First-principles data

## Eu5Pt2 (C2/c)
r²SCAN results
formation energy: -0.74 eV/atom

## glassy AlPO (atomic ratio Al:P:O = 16.7:16.7:66.7)
r2SCAN+rVV10 results
remark: a learned potential made the glass; this method failed its lab check; its conductivities tend to be low
Allen-Feldman thermal conductivity at 300 K: 0.817 W/(m K)
thermal diffusivity at 300 K: 0.442 mm²/s

## InSc8S4 (I4/m, No. 87)
r²SCAN results
field gradient Vzz (In): 3.92 ×10²¹ V/m²
field gradient's asymmetry (In): 0.00
quadrupole coupling size (In): 73.1 MHz
highest NQR line (In): 12.2 MHz
field gradient Vzz (S): 1.12 ×10²¹ V/m²
field gradient's asymmetry (S): 0.20

## LiNbO3-type ZnTiO3 (R3c)
PET-MAD-S 1.6 (machine-learned potential) results
volume: 10.3 Å³/atom

## Zr3Ni6Si2 (Im-3m)
r²SCAN results
field gradient Vzz (Zr): 1.46 ×10²¹ V/m²
field gradient's asymmetry (Zr): 0.00
quadrupole coupling size (Zr): 6.20 MHz
highest NQR line (Zr): 1.86 MHz
field gradient Vzz (Ni): -1.33 ×10²¹ V/m²
field gradient's asymmetry (Ni): 0.72

## Al2FeSc6 (P-62m, No. 189)
SOGGA results
formation energy: -0.23 eV/atom

## Sr2ZrMoO6 (P21/c)
r2SCAN+U results
elastic constant (C11): 267 GPa
elastic constant (C12): 143 GPa
elastic constant (C13): 105 GPa
elastic constant (C22): 263 GPa
elastic constant (C23): 83.0 GPa
elastic constant (C33): 317 GPa

## Cs4BiSbCl12 (I41/amd), 121Sb Mössbauer spectrum
r2SCAN+rVV10 results
isomer shift against InSb (Sb): 4.23 mm/s
quadrupole coupling (Sb): -0.22 mm/s
field gradient Vzz (Sb): 0.49 ×10²¹ V/m²
field gradient's asymmetry (Sb): 0.00

## ZnCuAu2 (P4/mmm, No. 123)
LDA results
lowest optical phonon at the zone centre (negative if imaginary): 82.14 cm⁻¹

## Zn15Ag2Mg2 (R-3m, No. 166)
r²SCAN results
unscreened plasma energy of free electrons: 5.74 eV
least unscreened plasma energy over polarisations: 5.65 eV
lowest plasmon: 11.26 eV
plasmonic quality −ε1/ε2 at 633 nm: 0.50
sunlight absorbed by an opaque piece: 22 %
daylight through a 10 nm film: 11 %

## In3PtK3O8 (R-3m, No. 166)
r²SCAN results
mean electron effective mass: 0.91 m_e

## βII-FeLi2SiO4
Boltzmann equation in r2SCAN results
remark: without scattering by spins
ratio of the best direction's lattice thermal conductivity to the worst's at 300 K by the Boltzmann equation in r2SCAN: 1.80
lattice thermal conductivity in its worst direction at 300 K by the Boltzmann equation in r2SCAN: 7.39 W/(m K)
mean lattice thermal conductivity in r2SCAN at 300 K: 9.76 W/(m K)